Computed values

[r2SCAN] BaPdSb2 in Cmcm: plasma energy = 3.5 eV, root mean square Fermi speed = 0.69 ×10⁶ m/s, states of both spins at Fermi level = 0.28 per eV per atom, electron phonon coupling lambda = 0.37, transport electron phonon coupling = 0.37, phonon energy below which half of the transport coupling lies = 8.8 meV
[r2SCAN] Ce₃MgAlS₇ in P6₃, #173: energy above hull = 0.0 meV/atom, cohesive energy = 5.24 eV/atom, density = 4.25 g/cm³
[r2SCAN] Sc₇Ga₃N₂ in Cmmm, #65: elastic constant (C44) = 65.9 GPa, elastic constant (C55) = 82.6 GPa, elastic constant (C66) = 55.4 GPa
[Eliashberg theory (on r2SCAN's linear response, with PBEsol's spin-orbit correction)] HgIn₂Te₂ in P2₁/m, #11: Sommerfeld coefficient γ in r2SCAN, with any correction for spin-orbit coupling = 8.49 mJ/(mol K²), superconducting temperature by anisotropic Eliashberg theory in r2SCAN, with any correction for spin-orbit coupling = 3.3 K, electron-phonon coupling λ = 1.00, superconducting temperature by isotropic Eliashberg theory in r2SCAN, with any correction for spin-orbit coupling = 3.2 K, spread of the superconducting gap over the Fermi surface in r2SCAN, with any correction for spin-orbit coupling = 28 %, London penetration depth without defects in r2SCAN, with any correction for spin-orbit coupling = 69 nm
[r2SCAN] LaMg4Ir2 in P42/mnm: states at the Fermi level per eV per atom of its element (La 5d) = 0.44, states at the Fermi level per eV per atom of its element (La 4f) = 0.063, states at the Fermi level per eV per atom of its element (Ir 5d) = 0.24
[r2SCAN] La3Si2 in P4/mbm: magnetisation = 0.060 T, spin polarisation at Fermi level = 33 %
[r2SCAN] Zr₅Si₃P in P6₃/mcm, #193: resistivity times mean free path along worst axis = 29.3 ×10⁻¹⁶ Ω m²
[r2SCAN] Mo₂Al₂B₇C in Fmm2, #42, dopants close together: shortest distance between the two C atoms = 1.619 Å
[r2SCAN] Ni2Cu7 in P-31m: formation energy = 0.02 eV/atom
[r2SCAN+rVV10] amorphous Sn62In21Ga17 oxide (remark: a learned potential made the glass): density = 6.52 g/cm³
[r2SCAN] Ca₃AgAl₃Ge₂ in P-62m, #189: interband ε2 (3 eV) = 18, interband ε2 (5 eV) = 5.6
[r2SCAN] TaVGaC in P-3m1, #164: interband ε2 (3 eV) = 16, interband ε2 (5 eV) = 11
[r2SCAN] CaPt₂Al₃ in P6/mmm, #191: electrons per atom (filled shells, Pt 5d) = 9.1, band centre from the Fermi level (filled shells, Pt 5d) = -4.03 eV, electrons per atom (filled shells, Al 3p) = 2.4, band centre from the Fermi level (filled shells, Al 3p) = -3.71 eV
[r2SCAN+rVV10] SnGeO₃ in R-3, #148: energy above hull = 22 meV/atom, cohesive energy = 4.94 eV/atom, density = 5.44 g/cm³, formation energy with spin-orbit coupling = -1.715 eV/atom
[r2SCAN with HSE06 band edges] PbCl2-type calcium fluoride, fluorine vacancy, Wyckoff 4c, x = 0.48, y = 0.25, z = 0.84: transition level above valence band (+1/0) = 7.39 eV, transition level below conduction band (+1/0) = 2.62 eV, transition level above valence band (0/-1) = 8.43 eV, transition level below conduction band (0/-1) = 1.59 eV
[r2SCAN+rVV10] Li(110) on CaO(001) (rock salt structure) (remark: this method failed a lab check: a work of adhesion's change between two substrates): work of separation = 0.64 J/m², work of adhesion (at most twice the metal's surface energy) = 0.64 J/m², contact angle = 80 degrees